Simulation summary

[r2SCAN+rVV10] CdZnAsBr (space group R3m, #160): unit cell volume (hexagonal axes) = 323.6 Å³, number of formula units Z = 3
[r2SCAN+rVV10+SOC] Ge₄SSe₂Te (space group R3m, #160): unit cell volume (hexagonal axes) = 559.7 Å³, number of formula units Z = 3
[DFT (r2SCAN)] Sr2IrSiSe6 (space group P-1): unit cell volume (80 atoms) = 2211 Å³
[hybrid DFT (HSE06)] Mg₂HfO₄ (space group C2/m, #12): unit cell volume = 177.1 Å³, number of atoms in the cell = 14, volume per atom = 12.65 Å³
[DFT (r2SCAN)] PdAgGa₄ (space group Fddd, #70): unit cell volume (48 atoms) = 851.0 Å³
[HSE06+D3] SnTe₂ (space group I4̄2d, #122): unit cell volume (12 atoms) = 417.4 Å³
[DFT (PBEsol)] Th₅AsSe₄ (space group Immm, #71): unit cell volume (20 atoms) = 510.0 Å³
[AM05] PbHgSeTe (space group R3m): unit cell volume (hexagonal axes) = 341.3 Å³, number of atoms in the cell = 12, volume per atom = 28.44 Å³
[DFT (r2SCAN)] Hf2CoGe2 (space group C2/m): unit cell volume = 326.0 Å³, number of formula units Z = 4
[DFT (r2SCAN)] Nb₃As (space group P4₂/n, #86): unit cell volume = 555.5 Å³, number of formula units Z = 8
[r2SCAN+D3(BJ)] TeO₂ (space group C2/c, #15): unit cell volume (Z = 4) = 183.8 Å³
[DFT (r2SCAN)] Sr₄Ca₂Pb₂NF (space group I4/mmm, #139): unit cell volume (20 atoms) = 545.4 Å³
[DFT (PBEsol)] NbRu₃Al₂ (space group P3̄m1, #164): unit cell volume (6 atoms) = 83.86 Å³
[hybrid DFT (HSE06)] WMo₂Te₂O₁₅ (space group P1, #1): unit cell volume = 501.6 Å³, number of atoms in the cell = 40
[DFT (r2SCAN)] SrCaAuZn (space group Amm2, #38): unit cell volume (8 atoms) = 224.2 Å³
[DFT (r2SCAN)] Y₂ZrO₅ (space group C2/m, #12): unit cell volume (32 atoms) = 442.9 Å³, volume per atom = 13.84 Å³
[DFT (PBEsol)] Fe₄Co₃Ni (space group Pmmm, #47): unit cell volume = 87.79 Å³, number of atoms in the cell = 8
[PET-OMAD-S (machine-learned potential)] Al2Ga2P3As (space group Pm): unit cell volume = 167.2 Å³, number of atoms in the cell = 8, volume per atom = 20.90 Å³
[r2SCAN+rVV10] U5O13 (space group P2/m): unit cell volume (Z = 1) = 345.6 Å³
[r2SCAN+U+rVV10] Fe₄O₅Cl₂ (space group Immm, #71): unit cell volume (Z = 2) = 334.8 Å³
[DFT (r2SCAN)] Ga₂AlP₃ (space group C222, #21): unit cell volume = 487.6 Å³, number of formula units Z = 4
[DFT (r2SCAN)] Cs₂Ba₄NiZn₄Si₂₉ (space group I4̄, #82): unit cell volume = 1708 Å³, number of atoms in the cell = 80
[PBE+D3(BJ)] InGaSe2 (space group P3m1): unit cell volume = 214.2 Å³, number of atoms in the cell = 8, volume per atom = 26.78 Å³
[r2SCAN+rVV10] WMo₂Te₂Se₄ (space group P3m1, #156): unit cell volume = 206.0 Å³, number of atoms in the cell = 9, volume per atom = 22.89 Å³